Simulation summary

ZrSrF6 (#67) | r2SCAN meta-GGA | a-axis electron effective mass: 7.0 m₀ | electron effective mass along b: 7.6 m₀ | electron effective mass along the c axis: 40 m₀